Calculated properties

When PdRhO$_{2}$ delafossite is calculated with PBEsol+DMFT, the γ$_{el}$ is 1.816 mJ/(mol K²).

We ran PBEsol+DMFT on InPd$_{5}$P [P4/mmm] and found that its γ$_{el}$ is 2.856 mJ/(mol K²).

We ran PBEsol+DMFT on CoZn3 [I4/mmm] (on the lattice of CoNi3) and found that its γ$_{el}$ is 4.872 mJ/(mol K²).

When V4N [Pm-3m] is calculated with PBEsol+DMFT, the γ$_{el}$ is 21.385 mJ/(mol K²).

When ZnPtCoZr [F-43m] (on the lattice of ZrCoNiZn) is calculated with PBEsol+DMFT, the γ$_{el}$ is 15.368 mJ/(mol K²).

We ran PBEsol+DMFT on a (010) thin film of Pt$_{2}$Ti (about 8 Å thick, with Ag for the outermost Pt) and found that its γ$_{el}$ is 9.543 mJ/(mol K²).

We ran PBEsol+DMFT on Nb2GeSTe [P3m1] and found that its γ$_{el}$ is 5.075 mJ/(mol K²).

We ran PBEsol+DMFT on NiS$_{2}$ [Pnnm] and found that its γ$_{el}$ is 11.022 mJ/(mol K²).

We ran PBEsol+DMFT on V$_{2}$ZrC$_{2}$ [Immm] and found that its γ$_{el}$ is 4.770 mJ/(mol K²).

We ran PBEsol+DMFT on Fe$_{9}$Hf$_{2}$Sc [R-3m] (-3% uniaxial strain along [0001]) and found that its γ$_{el}$ is 156.4 mJ/(mol K²).

We ran PBEsol+DMFT on Dy2FeRu3Si4 [C222, no. 21] and found that its γ$_{el}$ is 15.63 mJ/(mol K²).

When a (10-11) slab of Zn$_{2}$Cu$_{2}$PdTi$_{2}$ [R-3m] (3.6 Å film) is calculated with PBEsol+DMFT, the γ$_{el}$ is 36.785 mJ/(mol K²).

When VNb$_{2}$TaN$_{4}$ [Pmm2] is calculated with PBEsol+DMFT, the γ$_{el}$ is 1.064 mJ/(mol K²).

When VAs$_{4}$ [C2/c] is calculated with PBEsol+DMFT, the γ$_{el}$ is 9.520 mJ/(mol K²).

We ran PBEsol+DMFT on L21 AlCu$_{2}$Ti and found that its γ$_{el}$ is 4.536 mJ/(mol K²).

We ran PBEsol+DMFT on a (110) slab of IrCr$_{5}$ [P4/mmm] (6.0 Å film) and found that its γ$_{el}$ is 26.106 mJ/(mol K²).

We ran PBEsol+DMFT on Co3In2Ge2 [Immm] and found that its γ$_{el}$ is 16.345 mJ/(mol K²).

When Cr$_{6}$N [P-31m] is calculated with PBEsol+DMFT, the γ$_{el}$ is 26.068 mJ/(mol K²).

We ran PBEsol+DMFT on HfCrP [P-62m] and found that its γ$_{el}$ is 5.922 mJ/(mol K²).

We ran PBEsol+DMFT on Cu$_{3}$Co$_{5}$ [R-3m] and found that its γ$_{el}$ is 173.60 mJ/(mol K²).

When Cr$_{4}$N [Fdd2] is calculated with PBEsol+DMFT, the γ$_{el}$ is 19.840 mJ/(mol K²).

When Rh$_{2}$HfP$_{2}$ [P-3m1] is calculated with PBEsol+DMFT, the γ$_{el}$ is 5.430 mJ/(mol K²).

We ran PBEsol+DMFT on the (100) surface of NdRu2P2 [I4/mmm] (4.0 Å film) (remark: not the ground state) and found that its γ$_{el}$ is 10.950 mJ/(mol K²).

We ran PBEsol+DMFT on Cu$_{2}$Ni$_{4}$Co [C2/m] and found that its γ$_{el}$ is 132.51 mJ/(mol K²).

We ran PBEsol+DMFT on WTiCN [Amm2] and found that its γ$_{el}$ is 6.504 mJ/(mol K²).

When Ta$_{2}$TiGe$_{6}$ [C222] is calculated with PBEsol+DMFT, the γ$_{el}$ is 5.283 mJ/(mol K²).

When Hf3TiCN3 [Pm-3m] is calculated with PBEsol+DMFT, the γ$_{el}$ is 7.672 mJ/(mol K²).

When PdRu [R-3m] is calculated with PBEsol+DMFT, the γ$_{el}$ is 7.462 mJ/(mol K²).

When Mo$_{2}$ZrN [P4/nmm] is calculated with PBEsol+DMFT, the γ$_{el}$ is 5.344 mJ/(mol K²).

We ran PBEsol+DMFT on a (001) thin film of WTa$_{2}$ (about 10 Å thick, with V for the outermost Ta) and found that its γ$_{el}$ is 16.944 mJ/(mol K²).

When Bi$_{2}$SnPd [Cmmm] is calculated with PBEsol+DMFT, the γ$_{el}$ is 5.708 mJ/(mol K²).

When Mn$_{3}$Mo$_{2}$Si [R-3m] is calculated with PBEsol+DMFT, the γ$_{el}$ is 65.52 mJ/(mol K²).